DFT results

With PET-OMAD-S (machine-learned potential), we obtain for CaPbTi2O6 [P4mm] a volume of the unit cell of 120.7 Å³, a number of atoms in the cell of 10 and a volume per atom of 12.07 Å³.
Calculations on NiZrS₂ [Pnma] with DFT-r2SCAN yield a unit cell volume (Z = 4) of 275.2 Å³.
Calculations on Co₃Al₂Ga [P3̄m1] with DFT-PBEsol yield a unit cell volume (6 atoms) of 67.82 Å³.
With r2SCAN+rVV10, we obtain for RaSb₂Cl₁₂ [P1] a unit-cell volume of 425.1 Å³ and a number of formula units Z of 1.
Calculations on NbW₃CN₃ [Amm2] with DFT-r2SCAN yield a volume of the conventional unit cell (16 atoms) of 166.4 Å³.
Calculations on Ba₂NiAl [R3m] with DFT-r2SCAN yield a cell volume V (hexagonal axes, Z = 3) of 444.7 Å³.
Calculations on Co₂AlSi₂ [P3̄m1] with optPBE-vdW yield a cell volume (Z = 1) of 62.53 Å³.
With PET-OMat-S (machine-learned potential), we obtain for geikielite (MgTiO3) [R-3] a unit-cell volume (hexagonal axes) of 316.5 Å³ and a number of formula units Z of 6.
With r2SCAN+D4, we obtain for KCa₂BiO₅ [Immm] a conventional cell volume (18 atoms) of 276.0 Å³ and a volume per atom of 15.33 Å³.
Calculations on LiSrBiMoO₆ [R3] with DFT-r2SCAN yield a volume of the unit cell (hexagonal axes) of 378.3 Å³ and a number of formula units Z of 3.
Calculations on LuCu6O8Br [Fm-3m] with DFT-r2SCAN yield a volume of the unit cell (Z = 4) of 768.6 Å³.
With vdW-DF-cx, we obtain for GaS [F-43m] a volume of the unit cell (Z = 4) of 205.3 Å³.
Calculations on Ga₃NAs₂ [I4̄m2] with PBE+D3(BJ) yield a volume of the unit cell (12 atoms) of 227.5 Å³.
Calculations on ScAgO₂ [R3m] with DFT-PBEsol yield a unit cell volume (hexagonal axes, 12 atoms) of 154.7 Å³ and a volume per atom of 12.89 Å³.
With DFT (LDA), we obtain for NiPd [Pm3̄m] (remark: doubtful) a volume of the unit cell of 24.37 Å³, a number of atoms in the cell of 2 and a volume per atom of 12.18 Å³.
Calculations on WTiO4 [Cmmm] with DFT-PBEsol yield a volume of the unit cell (Z = 2) of 128.6 Å³ and a volume per atom of 10.72 Å³.
Calculations on La6PbSn [P4/mmm] with SevenNet-l3i5 (machine-learned potential) yield a volume of the unit cell of 259.6 Å³, a number of formula units Z of 1 and a volume per atom of 32.45 Å³.
Calculations on Al₃B₅N₈ [Cm] with DFT (LDA) yield a volume of the unit cell (Z = 2) of 353.6 Å³.
With MACE-MPA-0 (machine-learned potential), we obtain for Sr₂HfTiO₆ [Pmm2] a volume of the conventional unit cell of 134.0 Å³ and a number of atoms in the cell of 10.
With MACE-MPA-0 (machine-learned potential), we obtain for CsCuI₃ [P6₃/mmc] a cell volume V of 398.5 Å³, a number of formula units Z of 2 and a volume per atom of 39.85 Å³.
With DFT (LDA), we obtain for hcp rhenium [P6₃/mmc] a unit cell volume (2 atoms) of 28.69 Å³.
With MEAM (force field), we obtain for NiCu [Pm3̄m] a unit cell volume (2 atoms) of 22.67 Å³ and a volume per atom of 11.34 Å³.
With DFT-PBE, we obtain for NaFe₄Sb₁₂ skutterudite a unit-cell volume of 781.7 Å³ and a number of formula units Z of 2.
With DFT-PBEsol, we obtain for Nb₃TaO₈ [Pmmm] a unit cell volume of 139.9 Å³ and a number of formula units Z of 1.